Cs3LiTi7O16 [P1] by r2SCAN -> hole mass (at 6° from [1−10]) 0.70 m_e, hole mass (at 6° from [110]) 1.1 m_e
MgMn2Ga [I4/mmm] by r2SCAN -> largest atomic moment 3.84 μB, magnetisation 0.00 T, size of the spin polarisation at Fermi level 0.00 %, lead of parallel spins over the best other order -13 meV per magnetic atom
Sc2Ti2Ge2N [I4/mmm] by r2SCAN -> bulk modulus 124 GPa
SrCrF5 [P21/c] by r2SCAN+U shifted to the HSE06 gap -> refractive index at long wavelengths 1.46, electronic permittivity 2.14, refractive index at 589 nm 1.47, birefringence at long wavelengths 0.023, birefringence at 589 nm 0.024, Abbe number 73
Sn3SeTe2 [I4/mmm], under 2 GPa pressure by HSE03 -> theoretical band gap 0.00 eV
AsO2 [P-1] by r2SCAN+rVV10 -> energy above hull 21 meV/atom, cohesive energy 4.18 eV/atom, density 4.50 g/cm³
TiSi2O6 [C2/c], interstitial Si by r2SCAN with HSE06 band edges -> transition level above valence band (+2/+1) 3.48 eV, transition level below conduction band (+2/+1) 1.74 eV
Rb2SiH6 [Fm-3m] by r2SCAN -> static permittivity 5.5
MgPtO3 [P6322] by G0W0+BSE -> energy of the lowest bright exciton 3.488 eV
Hf2SnSb3 [P-4m2], +2.25% equibiaxial strain in (100), other strain components zero by PET-OMAD-S (machine-learned potential) -> lowest optical phonon at the zone centre (negative if imaginary) 61.75 cm⁻¹
amorphous SnO2, Ta on Sn's site, mean over sites, Fermi level at the valence band's top, against bcc Ta and grey Sn by r2SCAN (remark: the same calculation in HSE06 failed its lab check; a learned potential made the glass) -> formation energy (charge +1) -6.17 eV
Y4NbN5 [C2/m] by r2SCAN -> least plasma energy over polarisations 3.44 eV, ratio of the second-greatest to the greatest of the three principal plasma energies 0.89, share of sunlight that a flat surface absorbs 55 %, transmittance of daylight through a film 200 nm thick 5 %, plasmonic quality −ε1/ε2 at 555 nm 0.00, reflectance at 555 nm 13 %